Computed values

r2SCAN+rVV10 run on magnesium zinc tin antimonide MgZnSn2Sb4 [I-4], (211)-oriented surface finished: surface energy = 0.64 J/m²
r2SCAN+rVV10 run on Ag4GaTe5 [I4/m] finished: unscreened plasma energy of free electrons = 4.58 eV, least unscreened plasma energy over polarisations = 4.38 eV, lowest plasmon = 15.00 eV, plasmonic quality −ε1/ε2 at 633 nm = 0.15, sunlight absorbed by an opaque piece = 40 %, daylight through a 10 nm film = 44 %